Calculated properties

## Sr2ZrO4 (Pbam), (101) surface, ending in O over O and Sr
DFT-r2SCAN results
E − E_VBM of occupied surface states: 0.26 eV
energy of the lowest unoccupied surface state below the CBM: 0.46 eV
mean of the two principal surface stresses (tension positive): 0.0 N/m

## half-Heusler VRuSb (F-43m)
DFT-r2SCAN results
remark: signs depend on the cell's orientation
electro-optical coefficient r41: -1.13 pm/V

## orthorhombic Cs2ZrSe3 (Cmcm, #63), at 300 kelvin
r²SCAN+rVV10 results
median mean free path of heat carriers: 3.1 nm
median heat-carrier speed: 1.7 km s⁻¹
median relaxation time τ of the heat carriers: 1.3 ps

## monoclinic Ba6AsS3Cl2 (C2/m, #12)
r²SCAN+rVV10 results
enthalpy of formation: -2.30 eV atom⁻¹

## cubic Ir2GaAl (Fm-3m, #225)
DFT-r2SCAN results
vF (rms): 6.97 10⁵ m/s
a-axis plasma frequency: 4.59 eV
b-axis plasma frequency: 4.59 eV
plasma frequency ωp along c: 4.59 eV

## PtF3 (R-3)
DFT-r2SCAN results
valence band effective density of states Nv at 300 K: 3.1e+20 per cm³
separation of the two highest valence bands in the VBM spin channel: 0.00 eV
E_VBM − E_VBM(opposite spin): 0.44 eV

## In2Ga2P3As (P3m1)
r²SCAN0 results
calculated Eg^dir: 1.785 eV

## wolframite-type nickel(II) molybdate, [100] axis strained uniaxially by +2.4%
DFT-r2SCAN results
remark: not the ground state
lowest optical-branch frequency at the BZ center (negative for an imaginary mode): 105.6 cm⁻¹

## KAg2PSeS3 (Cm)
DFT-r2SCAN results
44 component of the elastic stiffness tensor in Voigt notation: 10.2 GPa
55 component of the elastic stiffness tensor in Voigt notation: 17.1 GPa
66 component of the elastic stiffness tensor in Voigt notation: 12.4 GPa
15 component of the elastic stiffness tensor in Voigt notation: 0.1 GPa
25 component of the elastic stiffness tensor in Voigt notation: 1.3 GPa
35 component of the elastic stiffness tensor in Voigt notation: 0.4 GPa

## triclinic Mg4In3Bi2 (P-1, #2)
r²SCAN+rVV10 results
enthalpy of formation: -0.08 eV atom⁻¹

## RbPbNpCl6 (P-31c), 237Np Mössbauer spectrum
DFT-r2SCAN results
isomeric shift of Np referred to NpAl2: 30 mm/s

## tetragonal Cs3MnCl6 (I4/mmm, #139)
r²SCAN+U+rVV10 results
separation of the two highest valence bands in the VBM spin channel: 0.32 eV